According to PET-OMat-S (machine-learned potential), LuKSeTe [Pmm2, No. 25] has a cell volume V of 169.8 Å³, a number of formula units Z of 1 and a volume per atom of 42.44 Å³.
At the r2SCAN level, Pt₆HfSc [P4/mmm, No. 123] shows a cell volume V (8 atoms) of 127.2 Å³.